First-principles data

* Hg₂MoO₄ in P2₁/c, monoclinic: r²SCAN+rVV10 electron affinity E_EA of the free-standing monolayer 4.17 eV, out-of-plane distance between a layer's outermost nuclei 2.95 Å, bulk interlayer spacing 3.34 Å, distance of closest approach between atoms of different layers 2.62 Å
* AlTe in C2/m, monoclinic: r²SCAN+rVV10 electron affinity E_EA of the free-standing monolayer 3.08 eV, out-of-plane distance between a layer's outermost nuclei 5.67 Å, bulk interlayer spacing 7.78 Å, distance of closest approach between atoms of different layers 4.07 Å
* CmI₃ in R3̄, rhombohedral: r²SCAN+rVV10 electron affinity E_EA of the free-standing monolayer 3.96 eV, out-of-plane distance between a layer's outermost nuclei 3.57 Å, single-layer strain on separation from the parent crystal 0.5 %, bulk interlayer spacing 6.97 Å, distance of closest approach between atoms of different layers 4.24 Å